Calculated properties

formula; space group; theory; result
La3Ag2Zn2Si4; Immm; r2SCAN; "average La Bader charge 1.49 e; average Ag Bader charge -0.36 e; average Zn Bader charge -0.42 e; average Si Bader charge -0.73 e"
LiSc2TaO6; R3; r2SCAN; "average Li Bader charge 0.91 e; average Sc Bader charge 2.12 e; average Ta Bader charge 2.96 e; average O Bader charge -1.35 e"